Simulation summary

With G0W0 with the Bethe-Salpeter equation (from r²SCAN), we obtain for NbIn₂KS₄ (I4̄2m) (remark: estimated for the indirect exciton, with the direct one at 2.65 eV) a theoretical optical gap by G0W0 and the Bethe-Salpeter equation of 2.47 eV.
With G0W0 with the Bethe-Salpeter equation (from r²SCAN), we obtain for TaNaCs₂Te₄ (C2) (remark: estimated for the indirect exciton, with the direct one at 2.07 eV) a theoretical optical gap by G0W0 and the Bethe-Salpeter equation of 2.01 eV.
Calculations on AlGa₂Li₃O₆ (C2/m) with G0W0 with the Bethe-Salpeter equation (from r²SCAN) (remark: estimated for the indirect exciton, with the direct one at 7.39 eV) yield a theoretical optical gap by G0W0 and the Bethe-Salpeter equation of 7.07 eV.
With G0W0 with the Bethe-Salpeter equation (from r²SCAN), we obtain for ZrLi₂Cl₆ (R3̄) (remark: estimated for the indirect exciton, with the direct one at 4.80 eV) a theoretical optical gap by G0W0 and the Bethe-Salpeter equation of 4.70 eV.
Calculations on TaSnKS₅ (P1) with G0W0 with the Bethe-Salpeter equation (from r²SCAN) yield a theoretical optical gap by G0W0 and the Bethe-Salpeter equation of 2.19 eV, an energy of the lowest direct exciton by G0W0 and the Bethe-Salpeter equation of 2.22 eV and a theoretical binding energy of the exciton that the optical gap counts of 0.41 eV.